Simulation summary

When Sr3SiO (Imma) is calculated with r2SCAN+rVV10 and r2SCAN, the α_e is 0.398, the polaron binding energy for electrons is 13 meV, the e⁻ polaron eff. mass is 0.15 m_0, the hole Fröhlich parameter α_h is 0.398, the hole polaron binding energy is 13 meV and the polaron-renormalized hole effective mass is 0.15 m_0.
When YScCr2O8 (F222) is calculated with r2SCAN+U, the bandgap pressure coefficient α_P is -0.9 meV/GPa, the theoretical derivative of the band gap with respect to ln V is 0.13 eV, the theoretical change in the smallest direct energy gap per unit volumetric strain is 0.33 eV, the logarithmic derivative of the magnetic moment with respect to volume is 0.40 and the bulk modulus of elasticity is 143 GPa.
When triiron carbide (P6322) is calculated with DFT-r2SCAN, the maximum ρλ over the transport axes is 15.4 ×10⁻¹⁶ Ω m² and the spin polarization of the current is 61 %.
We ran DFT-HSE06 on a disordered solid solution of ZnTixGe1−xO3 (x = 0.25) (R-3) and found that its theoretical E_g^SOC is 4.74 eV, its theoretical smallest direct gap is 4.98 eV and its theoretical bandgap bowing coefficient b is -0.47 eV.
We ran r2SCAN+rVV10 on CdZn3Se3Te (Pmm2) (remark: doubtful: it includes the strain energy of another functional's geometry) and found that its heat of formation is -0.7 eV per atom.
When β-trigermanium tetranitride (P63/m) is calculated with HSE06+D3, the heat of formation is -0.2 eV per atom. In experiments on Ge3N4 (phase not stated), the formation enthalpy is -61.9 kJ/mol, or -0.0917 eV/atom (298 K).
We ran r2SCAN+SOC on V2RhGa (P4/mmm) and found that its anisotropy constant K is 0.67 MJ/m³ and its magnetocrystalline anisotropy energy is 0.12 meV per magnetic atom.
We ran PBEsol+SOC on LaPdSb2 (P4/nmm) and found that its plasma energy ħω_p along a is 4.0 eV and its plasma energy along the c axis is 2.2 eV.
We ran DFT-r2SCAN on InAl2PAs2 (I-4m2) (at 2 GPa) (remark: without LO-TO splitting) and found that its maximum zone-center phonon frequency (no LO-TO splitting) is 416 cm-1.
We ran DFT-HSE06 on NaInSTe (Cc) (on the lattice of NaGaSTe) and found that its theoretical E_g^dir is 2.656 eV.
When Sc4ZrAl (Cmmm) is calculated with DFT-r2SCAN, the Sc–Zr nearest-neighbor distance is 3.07 Å, the Sc–Al nearest-neighbor distance is 3.09 Å and the Sc–Sc nearest-neighbor distance is 3.12 Å.
When TiVMoMn (P4mm) is calculated with DFT-r2SCAN, the 3d orbital population per Ti atom (occupied states) is 2.9, the DOS-weighted average of E − E_F over occupied Ti 3d states is -1.51 eV, the 3d orbital population per V atom (occupied states) is 3.9, the DOS-weighted average of E − E_F over occupied V 3d states is -1.70 eV, the 4d orbital population per Mo atom (occupied states) is 5.5 and the DOS-weighted average of E − E_F over occupied Mo 4d states is -2.02 eV.
When AgZn2F5 (Cmcm) is calculated with DFT-r2SCAN, the r.m.s. amplitude of vibration of silver parallel to the a axis at 298 K is 0.106 Å, the u_rms(Ag) along b at 298 K is 0.167 Å, the r.m.s. amplitude of thermal vibration of Ag along the c-axis at T = 298 K is 0.175 Å, the r.m.s. amplitude of vibration of zinc parallel to the a axis at 298 K is 0.094 Å, the u_rms(Zn) along b at 298 K is 0.110 Å and the r.m.s. amplitude of thermal vibration of Zn along the c-axis at T = 298 K is 0.100 Å.
We ran DFT-r2SCAN on Ba5MnN5 (C2/m) and found that its magnetic moment per atom is 0.0 μB per atom.
When Ag7Au3Al (P3m1) is calculated with DFT-r2SCAN, the R at λ = 450 nm is 65 %, the R at λ = 550 nm is 80 %, the R at λ = 633 nm is 84 % and the R at λ = 650 nm is 85 %.
We ran PET-MAD-S 1.6 (machine-learned potential) on Pb2Sn2HgSe5 (Cm) and found that its lowest zone-center optical phonon frequency (negative if imaginary) is 22.68 cm-1.
When n-type conduction in AgGeNbO5 (C2/c) is calculated with r2SCAN+SOC, the (S²σ/τ)_max at room temperature subject to abs(S) ≥ 100 μV/K is 8.5 ×10¹⁰ W/(m K² s).
When PdSiSb (P21/c) is calculated with DFT-r2SCAN, the R at λ = 450 nm is 61 %, the R at λ = 550 nm is 59 %, the R at λ = 633 nm is 58 % and the R at λ = 650 nm is 58 %.
When MgAg2 (I4/mmm) is calculated with DFT-r2SCAN, the absorption cross section per particle volume (C_abs/V) for a small sphere immersed in water, 400 to 700 nm is 31 μm²/μm³ and the absorption cross section per particle volume (C_abs/V) for a small sphere immersed in water, 700 to 1350 nm is 1.0 μm²/μm³.
When CaPtBr5 (C2/c) is calculated with r2SCAN+rVV10, the N(E_F) is 0.10 per eV per atom.
We ran DFT-r2SCAN on Nb2CrRu (Fm-3m) and found that its partial DOS of Nb 4d states at E_F per eV and Nb atom is 0.25, its partial DOS of Cr 3d states at E_F per eV and Cr atom is 0.54 and its partial DOS of Ru 4d states at E_F per eV and Ru atom is 0.19.
We ran DFT-r2SCAN on HoScS3 (Pnma) (at 300 K) and found that its heat-carrier mean free path (median) is 9.3 nm, its median heat-carrier speed is 2.0 km/s and its κ-weighted median phonon relaxation time is 5.9 ps.
We ran DFT-r2SCAN on PdInSn3 (C2/m) and found that its main component V_zz of the EFG tensor at In is 13.0 ×10²¹ V/m², its asymmetry parameter of the electric field gradient at In is 0.54, its absolute value of eQV_zz/h at the indium nucleus is 243 MHz and its frequency of the uppermost In NQR line is 39.5 MHz.
When Sc10RuPd3 (P63/mmc) is calculated with DFT-r2SCAN, the mean atoms-in-molecules (AIM) charge on Ru is -3.19 e and the mean atoms-in-molecules (AIM) charge on Pd is -2.37 e.